First-principles data

* Sn (Pm-3m): PET-OMat-S (machine-learned potential) volume of the unit cell (1 atom) 29.43 Å³
* WMo3C4 (P-6m2): r²SCAN+D3(BJ)-ATM volume of the unit cell (8 atoms) 82.41 Å³